Calculated properties

With PBEsol, we obtain for Ag2ScSn [P4/mmm] a softest optical mode frequency at q = 0 (negative if unstable) of 82.49 cm^-1, a phonon-limited in-plane resistivity ρab at 300 K of 17.67 μΩ cm, a phonon contribution to the c-axis resistivity at 300 K of 12.96 μΩ cm, an electron-phonon coupling strength λ of 0.317 and a mean free path of electrons at 300 K of 8.174 nm.
With HSE06, we obtain for PtCoY2B [P4/mmm] (+1.5% biaxial strain in the (110) plane) a softest optical mode frequency at q = 0 (negative if unstable) of -63.62 cm^-1.
With r2SCAN, we obtain for HfSiCSn [R3m] a softest optical mode frequency at q = 0 (negative if unstable) of 32.67 cm^-1.
With rVV10, we obtain for tungsten(III) oxide [P6_3/mmc] a softest optical mode frequency at q = 0 (negative if unstable) of -373.8 cm^-1.
With r2SCAN, we obtain for Cd5MgSe2Te4 [P3m1] a softest optical mode frequency at q = 0 (negative if unstable) of 18.91 cm^-1.
With r2SCAN, we obtain for Ga2Ru2YC [P4/mmm] (on the lattice of YFe2Ga2C) a softest optical mode frequency at q = 0 (negative if unstable) of 75.21 cm^-1.
With r²SCAN+D3(BJ)-ATM, we obtain for B8 magnesium telluride a softest optical mode frequency at q = 0 (negative if unstable) of 95.44 cm^-1, an average high-frequency dielectric constant of 7.595, a directionally averaged long-wavelength refractive index of 2.756 and a linear birefringence (e-ray index minus o-ray index) of 0.013.
Experiment gives Ta2O5 (phase not stated) at ambient pressure an electronic permittivity of 4.84 (from refractive index squared) and a refractive index of 2.28 (at 400 nm). Calculations on tantalum pentoxide [C2/m] (at 12 GPa) with r2SCAN yield a softest optical mode frequency at q = 0 (negative if unstable) of -155.8 cm^-1, an average high-frequency dielectric constant of 4.890 and a directionally averaged long-wavelength refractive index of 2.211.